First-principles data

Crystal  Space group  Method  Remark  Result
MnCuLiO2  No. 62  PBE+U  another spin order may be lower  net magnetic moment 5.0 μB/formula unit
Ba2Sr2CaB3O9Cl  No. 20  r2SCAN  -  magnetic moment 0.00 μB per formula unit
PdLi2F  No. 166  r2SCAN  -  magnetic moment 0.00 μB per formula unit
RbSnI3  Pm-3m  r2SCAN+rVV10  -  magnetic moment 0.00 μB per formula unit
Gd8Si4O19  No. 4  r2SCAN  the magnetic order is undecided  net moment per formula unit 0.00 μB
AlCu3Ti2  No. 65  BLYP  another spin order may be lower  total spin moment 1.31 μB per formula unit
zircon-type CeSiO4  -  HSE06  -  total magnetic moment 0.00 μB per formula unit
BiIrZr  No. 216  r2SCAN  -  magnetic moment 0.00 μB/formula unit
2H-WSeS  -  r2SCAN  -  magnetic moment 0.00 μB per formula unit
CuAlSbI  R3m  HSE06  -  magnetic moment 0.00 μB per formula unit
SnCoCu2S4  No. 121  LAK  in its own antiferromagnetic order  net magnetic moment 0.00 μB/formula unit
Pr2NdSi2  P4/mbm  r2SCAN  4f moments left out; the magnetic order is undecided  magnetic moment 0.74 μB per formula unit
CdPt2  No. 227  r2SCAN+rVV10  -  net moment per formula unit 0.00 μB
Co7Fe3  No. 123  r2SCAN  -  total magnetic moment 21.83 μB/formula unit
Mn3Nb2Si  No. 166  r2SCAN+rVV10  another spin order may be lower  net moment per formula unit 4.03 μB
WO3  P2/c  r2SCAN+U  -  magnetic moment per formula unit 0.00 μB
KFeCr2O9  No. 11  r2SCAN+U  -  net magnetic moment 5.00 μB per formula unit
Sn2PdNb2  No. 57  PBEsol  -  magnetic moment per formula unit 0.00 μB
V3PdPt4  Pmmm  r2SCAN  -  net magnetic moment 0.00 μB per formula unit
Zr2CeNa3S6  No. 12  r2SCAN  -  magnetic moment per formula unit 0.00 μB
Ir3Mn  No. 194  PBEsol  not the ground state  magnetic moment 1.60 μB per formula unit
CrBr2Cl  No. 1  GAM  another spin order may be lower  magnetic moment 3.0 μB/formula unit
Tl5RbS3  No. 8  r2SCAN+rVV10  -  magnetic moment 0.00 μB per formula unit
Al3Ni4Mn  No. 229  r2SCAN  -  total magnetic moment per formula unit 0.00 μB
double perovskite Sr2AlTaO6  Fm-3m  r2SCAN0  -  net magnetic moment 0.00 μB/formula unit
Tl2CdSnTe4  I-42m  HSE06  -  total spin moment 0.00 μB per formula unit
Pt9Cr2Ti  No. 123  HSE06  -  total magnetic moment per formula unit 7.31 μB
CuNi2  No. 164  LDA  -  net magnetic moment 0.81 μB per formula unit
PbSrO3  No. 2  r2SCAN  -  total magnetic moment 0.00 μB per formula unit
Ta2CuF12  No. 2  r2SCAN+U+rVV10  -  net magnetic moment 1.00 μB/formula unit
FeCo2Ga  Fm-3m  mBEEF  -  magnetic moment per formula unit 5.03 μB
IrRu2Ta3B3  No. 51  PBE  -  net magnetic moment 0.00 μB per formula unit